Simulation summary

Within r2SCAN+rVV10, Tl$_{3}$AtCl$_{2}$ (C2/c, #15) is found to have an electrons per atom (filled shells, Tl 6s) of 1.9, a band centre from the valence band top (filled shells, Tl 6s) of -4.43 eV, an electrons per atom (filled shells, Tl 6p) of 0.8, an electrons per atom (filled shells, At 6p) of 5.1, a band centre from the valence band top (filled shells, At 6p) of -1.80 eV and an electrons per atom (filled shells, Cl 3p) of 5.5.